DFT results

At the DFT-PBEsol level, NaCdIrH6 (F-43m) shows an elastic constant C44 of 29.96 GPa, a Poisson's ratio (Hill average) of 0.296, a longitudinal speed of sound in a polycrystal of 3.852 km/s, a transverse speed of sound in a polycrystal of 2.072 km/s and an elastic Debye temperature of 329.4 K.
At the DFT-PBEsol level, MgNbNi2 (P4/mmm) shows an elastic constant C44 of 95.28 GPa, a Poisson's ratio (Hill average) of 0.305, a longitudinal speed of sound in a polycrystal of 5.452 km/s, a transverse speed of sound in a polycrystal of 2.888 km/s and an elastic Debye temperature of 401.6 K.
According to DFT-PBEsol, NbW4Mo (#156) has an elastic constant C44 of 146.7 GPa, a Drude plasma energy (mean over directions) of 7.557 eV, a Drude plasma energy (in the basal plane) of 7.584 eV, a Drude plasma energy (along c) of 7.501 eV, a resistivity times mean free path, ρλ (mean over directions) of 8.188 10⁻¹⁶ Ω m² and a resistivity times mean free path, ρλ (in the basal plane) of 8.206 10⁻¹⁶ Ω m².
According to EAM (force field), TiTa2W3 (#164) has an elastic constant C44 of 84.39 GPa, a Poisson's ratio (Hill average) of 0.305, a longitudinal speed of sound in a polycrystal of 4.619 km/s, a transverse speed of sound in a polycrystal of 2.448 km/s and an elastic Debye temperature of 317.9 K.
According to MACE-MPA-0 (machine-learned potential), La6Pb3O2 (#139) has an elastic constant C44 of 18.42 GPa, a Poisson's ratio (Hill average) of 0.310, a longitudinal speed of sound in a polycrystal of 3.186 km/s, a transverse speed of sound in a polycrystal of 1.673 km/s and an elastic Debye temperature of 179.5 K.
At the SevenNet-0 (machine-learned potential) level, ordered Mg2Ga0.5In2.5 (#123) shows an elastic constant C44 of 2.22 GPa, a Poisson's ratio (Hill average) of 0.464, a longitudinal speed of sound in a polycrystal of 2.893 km/s, a transverse speed of sound in a polycrystal of 0.752 km/s and an elastic Debye temperature of 88.90 K.
At the PET-MAD-S 1.6 (machine-learned potential) level, RbLiHgF6 (P312) shows an elastic constant C44 of 11.92 GPa, a Poisson's ratio (Hill average) of 0.341, a longitudinal speed of sound in a polycrystal of 3.036 km/s, a transverse speed of sound in a polycrystal of 1.493 km/s and an elastic Debye temperature of 192.7 K.
At the PET-OMat-S (machine-learned potential) level, Al3NiPt (#156) shows an elastic constant C44 of 78.97 GPa, a Poisson's ratio (Hill average) of 0.269, a longitudinal speed of sound in a polycrystal of 5.726 km/s, a transverse speed of sound in a polycrystal of 3.217 km/s and an elastic Debye temperature of 431.2 K.
At the PET-OMat-S (machine-learned potential) level, SrZn2Te3 (#164) shows an elastic constant C44 of 18.97 GPa, a Poisson's ratio (Hill average) of 0.329, a longitudinal speed of sound in a polycrystal of 3.330 km/s, a transverse speed of sound in a polycrystal of 1.681 km/s and an elastic Debye temperature of 183.8 K.
At the MACE-MPA-0 (machine-learned potential) level, CrRu3Zn2 (#123) shows an elastic constant C44 of 123.8 GPa, a highest zone-centre vibration of the computed cell of 221.0 cm⁻¹, a Poisson's ratio (Hill average) of 0.310, a longitudinal speed of sound in a polycrystal of 5.497 km/s, a transverse speed of sound in a polycrystal of 2.882 km/s and an elastic Debye temperature of 403.3 K.
At the DFT (LDA) level, Hf3VCo4 (#123) (remark: doubtful) shows an elastic constant C44 of 44.80 GPa, a Poisson's ratio (Hill average) of 0.411, a longitudinal speed of sound in a polycrystal of 4.524 km/s, a transverse speed of sound in a polycrystal of 1.762 km/s and an elastic Debye temperature of 248.6 K.
According to PET-OMAD-S (machine-learned potential), Sr2CaTe3 (#164) has an elastic constant C44 of 30.16 GPa, a Poisson's ratio (Hill average) of 0.246, a longitudinal speed of sound in a polycrystal of 3.703 km/s, a transverse speed of sound in a polycrystal of 2.150 km/s and an elastic Debye temperature of 218.6 K.
At the PET-MAD-S 1.6 (machine-learned potential) level, ordered Hg0.25Cd0.75S0.75Te0.25 (#160) shows an elastic constant C44 of 13.31 GPa, a Poisson's ratio (Hill average) of 0.370, a longitudinal speed of sound in a polycrystal of 3.568 km/s, a transverse speed of sound in a polycrystal of 1.619 km/s and an elastic Debye temperature of 179.6 K.
At the PET-OMat-S (machine-learned potential) level, ZnIn2PbAs4 (#121) shows an elastic constant C44 of 33.38 GPa, a Poisson's ratio (Hill average) of 0.280, a longitudinal speed of sound in a polycrystal of 3.744 km/s, a transverse speed of sound in a polycrystal of 2.071 km/s and an elastic Debye temperature of 224.3 K.
At the SevenNet-0 (machine-learned potential) level, Co2Sn3 (#164) shows an elastic constant C44 of 25.70 GPa, a Poisson's ratio (Hill average) of 0.407, a longitudinal speed of sound in a polycrystal of 4.065 km/s, a transverse speed of sound in a polycrystal of 1.612 km/s and an elastic Debye temperature of 206.4 K.
According to EAM (force field), Co3Ni2 (#166) has an elastic constant C44 of 59.78 GPa, a Poisson's ratio (Hill average) of 0.326, a longitudinal speed of sound in a polycrystal of 5.542 km/s, a transverse speed of sound in a polycrystal of 2.816 km/s and an elastic Debye temperature of 421.7 K.